Simulation summary

With r²SCAN+rVV10, we obtain for Hf0.74Si0.18Mg0.08Ox glass (remark: a learned potential made the glass; this method failed its lab check; its conductivities tend to be low) a diffuson thermal conductivity (Allen-Feldman) at 300 K of 0.736 W/(m·K) and a D_th at 300 K of 0.307 mm²/s. Calculations on Sr3CeTh2As6 [C2/m, #12] with r²SCAN+rVV10 yield a first-neighbor distance r(Ce–As) of 2.95 Å, a first-neighbor distance r(Th–As) of 2.98 Å and a first-neighbor distance r(Sr–As) of 3.17 Å. Calculations on antifluorite potassium sulphide (using the r2SCAN-rVV10 relaxed structure) with G₀W₀@PBE yield a calculated bandgap energy of 4.14 eV. With r²SCAN, we obtain for GaAl3N4 [P-43m] a mean longitudinal optical phonon energy of 106 meV. With PBEsol, we obtain for CaHfO3 (calcium hafnate) [R-3, #148] a formation energy of -3.40 eV atom⁻¹. In the lab, CaHfO3 (Pnma) shows a formation enthalpy of -425.1 kcal/mol (298 K). With RPA+ on r²SCAN's orbitals, we obtain for diffusion of the Cl_Se-Va_Se complex in zinc-blende ZnSe (q = +3) (remark: The guest and the vacancy have formal charges of one sign, so they may repel, and be kept together only by the definition; this method missed its lab check) an activation energy for 3D migration of 1.42 eV. Calculations on Zr2Co [I4/mcm] with r²SCAN yield a cohesive energy (E_c) of 5.52 eV atom⁻¹. With r²SCAN, we obtain for Sr3Ir4Sn4 [I-43m, #217] a frequency of the highest phonon mode of 236 cm^-1, an average phonon frequency ⟨ω⟩ of 122 cm^-1, a Debye temperature from the mean lattice vibrational frequency of 234 K, a widest phononic band gap of 53 cm^-1, a zero-point energy (ZPE) of 22.7 meV atom⁻¹ and a heat capacity per unit mass at constant volume and 298 K of 0.176 kJ/(kg K). With r²SCAN, we obtain for a (110)-oriented surface of Fe5Co4 [I4/mmm, #139] a surface energy per unit area of 2.60 J m⁻². With r²SCAN+rVV10, we obtain for C14H10Cl2Cu2N4 [P2_1/c, #14] a Cu-site V_zz of -4.05 ×10²¹ V/m², a Cu-site field-gradient asymmetry parameter of 0.92, a Cu NQCC (absolute value) of 21.5 MHz, a highest Cu NQR frequency of 12.2 MHz, a Cl-site V_zz of -6.01 ×10²¹ V/m² and a Cl-site field-gradient asymmetry parameter of 0.49. With r²SCAN+U, we obtain for a (100)-oriented surface of murdochite-type Ni6MnO8 (O termination above Ni4O2, from the bulk band edges) an E_vac − E_CBM of 3.45 eV. With r²SCAN, we obtain for PuGa5 [Immm, #71] a maximum local magnetic moment of 5.07 Bohr magnetons, a saturation magnetization of 0.58 T, a spin polarization ratio at the Fermi energy (absolute value) of 46 % and an E(lowest non-FM order) − E(FM) of 37.5 meV per magnetic atom. With r²SCAN+rVV10, we obtain for a Rh(110) contact to 1L phosphorene (remark: the sheet didn't stay whole) an unrelaxed work of adhesion of 5.49 J m⁻², a sheet-to-surface distance of 1.58 Å and a contact work function of 4.53 eV. With DD-RSH-CAM, we obtain for a Ta interstitial in MgTa2O6 (magnesium tantalate) [Pbcn, #60] a (2+/+) charge transition level above the VBM of 5.46 eV, a (2+/+) charge transition level below the CBM of 1.67 eV, a (+/0) charge transition level above the VBM of 5.69 eV, a donor ionization energy (+/0) of 1.44 eV, an acceptor ionization energy (0/−) of 5.72 eV and a (0/−) charge transition level below the CBM of 1.42 eV. With r²SCAN, we obtain for Ta6MoPd [I4/mmm] an Im ε_inter at ħω = 3 eV of 16 and an Im ε_inter at ħω = 5 eV of 12. With r²SCAN with HSE06 band edges, we obtain for a N interstitial in CdCN2 (cadmium cyanamide) [R-3m, #166] a number of unpaired electrons (q = +1) of 0.00, a number of unpaired electrons (q = 0) of 1, a number of unpaired electrons (q = -1) of 0.00, a number of unpaired electrons (q = -2) of 1 and a number of unpaired electrons (q = -3) of 0.00. Calculations on a (111)-oriented surface of TlYTe4 [P4/mcc, #124] with r²SCAN+rVV10 yield a surface energy per unit area of 0.49 J m⁻². Calculations on Ra2MnWO6 [Fm-3m, #225] with r²SCAN+U yield a ⟨V_Bader⟩(Ra) of 24.2 Å^3, a ⟨V_Bader⟩(Mn) of 10.0 Å^3, a ⟨V_Bader⟩(W) of 8.5 Å^3 and a ⟨V_Bader⟩(O) of 13.0 Å^3. With r²SCAN+rVV10, we obtain for Rb4La3UTe8 [R-3m, #166] a net spin moment of 0.19 Bohr magnetons per atom. With r²SCAN, we obtain for Rb2U3ZrO12 [R-3m, #166] an electron effective mass in the ab plane of 11 m0. Calculations on Pd7Cu2Ag3 [Fmmm, #69] with r²SCAN yield an unscreened Drude plasma frequency ħω_p of 5.26 eV, a lowest unscreened intraband plasma energy over electric-field directions of 4.65 eV, a −ε_1/ε_2 at 633 nm of 0.56, a solar absorptivity of the opaque material of 32 %, a T_lum (film thickness 10 nm) of 28 % and a spectral width of the hyperbolic regime of 0.00 eV. With r²SCAN, we obtain for ErRh3Si2 [Imma, #74] an electronic DOS at the Fermi energy of 0.15 per eV per atom. With r²SCAN, we obtain for SrZrPd2Sb2 [P-3m1] a reflectance trough wavelength of 430 nm and a reflectance at the dip of 40 %. With r²SCAN+rVV10, we obtain for a film of ZrIr3(110) (Pm-3m) on Nb5Se4(100) (I4/m) a work of separation of 2.58 J m⁻², a shortest interatomic distance across the interface of 2.42 Å and an interfacial contact potential of 0.67 eV.